Simulation summary

Within DFT (PBEsol), InGaPAs [Cm] is found to have a volume of the conventional unit cell of 574.6 Å³ and a number of atoms in the cell of 24.

Within r2SCAN meta-GGA, Cu$_2$BeGeTe$_4$ [I$\bar{4}$] is found to have a volume of the conventional unit cell (Z = 2) of 409.8 Å³.

YThSi2 [Cmcm] was studied in r2SCAN meta-GGA, where its volume of the unit cell equals 367.0 Å³ and its number of atoms in the cell equals 16.

Hf$_4$IrAu [P4/mmm] was studied in HSE06 hybrid DFT, where its unit-cell volume equals 118.1 Å³ and its number of atoms in the cell equals 6.

Sc$_4$Zr$_9$S$_{24}$ [C2/m] was studied in r2SCAN+rVV10, where its conventional cell volume (74 atoms) equals 1701 Å³.

Within HSEsol, InAlP2 [Pna21] is found to have a volume of the conventional unit cell of 359.2 Å³, a number of formula units Z of 4 and a volume per atom of 22.45 Å³.

Within DFT (PBEsol), CoNiSi [F$\bar{4}$3m] is found to have a volume of the conventional unit cell of 148.0 Å³ and a number of formula units Z of 4.

Within DFT (PBE), Sc$_5$Ni$_4$Ge$_2$Si$_4$ [Immm] is found to have a cell volume V of 471.9 Å³ and a number of atoms in the cell of 30.

Within r2SCAN meta-GGA, CrPd$_4$Ag [Pmmm] is found to have a cell volume (6 atoms) of 90.96 Å³ and a volume per atom of 15.16 Å³.

MgZn2SnSe4 [I-42m] was studied in HSE06 hybrid DFT, where its unit cell volume (16 atoms) equals 436.7 Å³.

Within DFT-LDA, KNaTa$_2$O$_6$ [Fm$\bar{3}$m] is found to have a volume of the unit cell (40 atoms) of 486.3 Å³.

Y$_2$HfTiZn$_{12}$ [P$\bar{6}$m2] was studied in DFT (PBEsol), where its volume of the unit cell equals 259.2 Å³, its number of formula units Z equals 1 and its volume per atom equals 16.20 Å³.

alpha-quartz SiO$_2$ [P3$_1$21] was studied in BKS (force field), where its volume of the unit cell equals 114.5 Å³ and its number of atoms in the cell equals 9.

InI [Cmcm] was studied in rev-vdW-DF2, where its volume of the unit cell (Z = 4) equals 295.8 Å³ and its volume per atom equals 36.97 Å³.

Within r2SCAN meta-GGA, Zr$_5$Fe$_2$Pt [I4/mcm] is found to have a unit cell volume of 609.6 Å³ and a number of atoms in the cell of 32.

Within r2SCAN meta-GGA, Ti4Cd5N3 [P-3m1] is found to have a volume of the conventional unit cell (Z = 1) of 177.4 Å³.

MnFeNi$_2$B$_4$ [Pmm2] was studied in r2SCAN meta-GGA, where its volume of the conventional unit cell equals 64.32 Å³ and its number of formula units Z equals 1.

FeTi$_2$S$_5$ [Cmcm] was studied in DFT (PBEsol), where its unit cell volume (32 atoms) equals 606.4 Å³.

AgCuHgSiS$_4$ [I$\bar{4}$] was studied in r2SCAN meta-GGA, where its volume of the unit cell (16 atoms) equals 331.2 Å³.

TiSi [Cmmm] was studied in optB88-vdW, where its volume of the conventional unit cell equals 59.47 Å³ and its number of formula units Z equals 2.

Within TM, ordered YP$_{0.5}$Sb$_{0.5}$ [P4/mmm] is found to have a unit cell volume (4 atoms) of 103.2 Å³.

Within PET-MAD-S 1.6+D3(BJ) (machine-learned potential), ordered MoS$_{1.25}$Se$_{0.75}$ [Cm] is found to have a unit cell volume of 451.3 Å³ and a number of atoms in the cell of 24.

MgZn$_4$S$_4$Se [R3m] was studied in MACE-MPA-0 (machine-learned potential), where its unit cell volume (hexagonal axes) equals 645.2 Å³ and its number of formula units Z equals 3.

Mg$_8$Cd$_7$ZnSe$_8$S$_8$ [Cm] was studied in HSEsol, where its unit cell volume equals 1584 Å³, its number of formula units Z equals 2 and its volume per atom equals 24.75 Å³.